{"compound": "La2BeSb4", "space_group": "P-4m2, no. 115", "method": "r²SCAN+rVV10", "n(La 5d) per atom summed over filled states": 2.1, "mean energy of the filled lanthanum 5d states measured from the Fermi level [eV]": -2.56, "n(La 4f) per atom summed over filled states": 0.2, "mean energy of the filled lanthanum 4f states measured from the Fermi level [eV]": -1.46, "n(Sb 5s) per atom summed over filled states": 1.5, "mean energy of the filled antimony 5s states measured from the Fermi level [eV]": -9.16}
{"compound": "Sc8CP3S3", "space_group": "R-3m", "method": "r²SCAN", "n(S 3p) per atom summed over filled states": 4.8, "mean energy of the filled sulfur 3p states measured from the Fermi level [eV]": -5.19}
{"compound": "Rb2LaNpSe4", "space_group": "P2/m, no. 10", "method": "r²SCAN+rVV10", "n(Np 5f) per atom summed over filled states": 4.2, "band center ε_5f − E_VBM of occupied Np states [eV]": -0.69, "n(Se 4p) per atom summed over filled states": 4.8, "band center ε_4p − E_VBM of occupied Se states [eV]": -2.66}
{"compound": "MgNiIn", "space_group": "Fddd", "method": "r²SCAN", "n(Ni 3d) per atom summed over filled states": 9.0, "mean energy of the filled nickel 3d states measured from the Fermi level [eV]": -1.74, "n(In 5s) per atom summed over filled states": 1.3, "mean energy of the filled indium 5s states measured from the Fermi level [eV]": -6.05, "n(In 5p) per atom summed over filled states": 2.8, "mean energy of the filled indium 5p states measured from the Fermi level [eV]": -3.47}
{"compound": "YRhGe", "space_group": "Pnma, no. 62", "method": "r²SCAN", "n(Ge 4p) per atom summed over filled states": 2.9, "mean energy of the filled germanium 4p states measured from the Fermi level [eV]": -3.13}
{"compound": "Cs2RaI4", "space_group": "C2/m", "method": "r²SCAN+rVV10", "n(Cs 5p) per atom summed over filled states": 6.0, "band center ε_5p − E_VBM of occupied Cs states [eV]": -7.42, "n(I 5p) per atom summed over filled states": 5.8, "band center ε_5p − E_VBM of occupied I states [eV]": -0.94}
{"compound": "Ca2TaPt4Ga3", "space_group": "P-4m2", "method": "r²SCAN", "n(Ga 4p) per atom summed over filled states": 2.5, "mean energy of the filled gallium 4p states measured from the Fermi level [eV]": -3.41}
{"compound": "Sc5HfAg4", "space_group": "P4/mmm, no. 123", "method": "r²SCAN", "n(Sc 3d) per atom summed over filled states": 1.8, "mean energy of the filled scandium 3d states measured from the Fermi level [eV]": -1.55, "n(Hf 5d) per atom summed over filled states": 3.2, "mean energy of the filled hafnium 5d states measured from the Fermi level [eV]": -1.01, "n(Ag 4d) per atom summed over filled states": 9.7, "mean energy of the filled silver 4d states measured from the Fermi level [eV]": -5.38}